Computed values

r2SCAN+rVV10 predicts that Sn4SbAsSe2 (P2/m) has an ε2^inter(3 eV) of 18 and an ε2^inter(5 eV) of 3.3.
r2SCAN gives AmLi3P2 (P-3m1) a maximum integrated spin magnetization within an atomic sphere of 6.10 Bohr magnetons.
r2SCAN gives Rh3CuSr2O8 (Cm) a bulk modulus B of 106 GPa.
r2SCAN+D3(BJ)-ATM predicts that the (100) surface plane of TaZrAlO6 (P42nm) (7.0 Å thick film) has a VBM depth below vacuum of 7.84 eV.